Q: What does MACE-MPA-0 (machine-learned potential) give for AsCdCs4P (space group R3m, #160)?
A: The unit cell volume (hexagonal axes, 21 atoms) is 999.2 Å³ and the volume per atom is 47.58 Å³.

Q: What does r2SCAN give for Cr (space group Im-3m)?
A: The unit cell volume is 25.98 Å³, the number of atoms in the cell is 2 and the volume per atom is 12.99 Å³.

Task: estimate the r2SCAN+rVV10 result for Al38CdHfSb40 (space group P-42m, #111).
Answer: cell volume 2356 Å³ and number of formula units Z 1

Task: estimate the r2SCAN result for Cs2CaTa6Cl18 (space group R-3).
Answer: conventional cell volume (hexagonal axes) 2036 Å³, number of atoms in the cell 81 and volume per atom 25.13 Å³

Q: What does PBEsol give for Li3Nb4 (space group P6/mmm, #191)?
A: The unit-cell volume (Z = 1) is 111.6 Å³.

Q: What does PET-OMAD-S (machine-learned potential) give for Cd2SSe (space group R3m, #160)?
A: The cell volume (hexagonal axes) is 316.6 Å³, the number of formula units Z is 3 and the volume per atom is 26.39 Å³.

Task: estimate the r2SCAN+rVV10 result for Se4SnZn2 (space group I-4, #82).
Answer: unit cell volume (Z = 2) 350.8 Å³

Q: What does PBE give for IrBe (space group Pm-3m)?
A: The cell volume V (Z = 1) is 21.94 Å³.

Q: What does r2SCAN give for GeLiMn2 (space group Cmcm, #63)?
A: The cell volume is 228.6 Å³, the number of formula units Z is 4 and the volume per atom is 14.29 Å³.

Q: What does r2SCAN give for Cr2HfS6Sc (space group R3, #146)?
A: The unit cell volume (hexagonal axes) is 585.6 Å³ and the number of atoms in the cell is 30.

Task: estimate the r2SCAN+rVV10 result for I32InK24Mg3 (space group Fm-3m, #225).
Answer: cell volume V 21340 Å³ and number of atoms in the cell 480

Task: estimate the PBEsol result for α-quartz GeO2 (space group P3121).
Answer: unit cell volume 122.6 Å³, number of formula units Z 3 and volume per atom 13.62 Å³

Q: What does HSE06 give for Mo3Pt5 (space group Pbam, #55)?
A: The conventional cell volume (16 atoms) is 240.4 Å³.

Q: What does r2SCAN+D3(BJ) give for HfPtSe2Te2 (space group Cm)?
A: The unit-cell volume is 311.3 Å³ and the number of formula units Z is 2.

Task: estimate the PBEsol result for As5Mo4P (space group Cm, #8).
Answer: unit cell volume (20 atoms) 341.4 Å³ and volume per atom 17.07 Å³

Q: What does PBEsol give for NiPd3Te6 (space group R3m)?
A: The cell volume V (hexagonal axes) is 674.3 Å³, the number of atoms in the cell is 30 and the volume per atom is 22.48 Å³.

Task: estimate the PET-OMat-S (machine-learned potential) result for S2SeTe2Zn5 (space group R3m, #160).
Answer: volume of the unit cell (hexagonal axes) 735.5 Å³, number of atoms in the cell 30 and volume per atom 24.52 Å³

Task: estimate the r2SCAN+D4 result for Cl2O5W2 (space group C2/m, #12).
Answer: cell volume V 319.9 Å³ and number of atoms in the cell 18

Task: estimate the HSE06 result for AgIn6NiPd4 (space group I4/mmm, #139).
Answer: unit cell volume (24 atoms) 420.0 Å³

Q: What does PBE give for Fe2Ni (space group P-3m1, #164)?
A: The unit-cell volume is 34.59 Å³ and the number of formula units Z is 1.

Q: What does r2SCAN give for BiPt2Sn (space group Pmmn, #59)?
A: The volume of the conventional unit cell is 173.8 Å³ and the number of atoms in the cell is 8.

Q: What does r2SCAN+U give for NiFe3O5F (space group P21)?
A: The volume of the conventional unit cell is 205.0 Å³, the number of atoms in the cell is 20 and the volume per atom is 10.25 Å³.

Task: estimate the LDA result for BiSbSnTe4 (space group R3m, #160).
Answer: volume of the conventional unit cell (hexagonal axes, Z = 3) 672.2 Å³ and volume per atom 32.01 Å³

Task: estimate the r2SCAN result for zinc selenide (ZnSe) (space group I4/m, #87).
Answer: unit cell volume (16 atoms) 432.1 Å³

Q: What does r2SCAN+rVV10 give for AgGeSbO5 (space group Pna21)?
A: The unit cell volume (64 atoms) is 885.8 Å³.

Task: estimate the LAK result for Ca2AsH (space group P-3m1).
Answer: unit cell volume (Z = 1) 104.7 Å³ and volume per atom 26.18 Å³

Task: estimate the rev-vdW-DF2 result for F24Ge2Sn4Ti3 (space group P21/c, #14).
Answer: unit cell volume 980.8 Å³, number of formula units Z 2 and volume per atom 14.86 Å³

Q: What does r2SCAN+SOC give for Mo5Sc (space group Cmmm, #65)?
A: The volume of the unit cell is 194.5 Å³ and the number of atoms in the cell is 12.

Q: What does r2SCAN give for epsilon-NiIn (space group P6/mmm)?
A: The unit-cell volume (6 atoms) is 102.1 Å³ and the volume per atom is 17.02 Å³.

Task: estimate the PBEsol result for Al3Au3Hf2 (space group Amm2, #38).
Answer: unit cell volume (Z = 2) 277.0 Å³ and volume per atom 17.31 Å³

Task: estimate the PBE result for BaO6Ti3 (space group P4/mmm, #123).
Answer: cell volume V 121.6 Å³ and number of formula units Z 1

Q: What does PBEsol give for Ag3Mg3Pd2 (space group P-62m, #189)?
A: The unit-cell volume (8 atoms) is 134.3 Å³.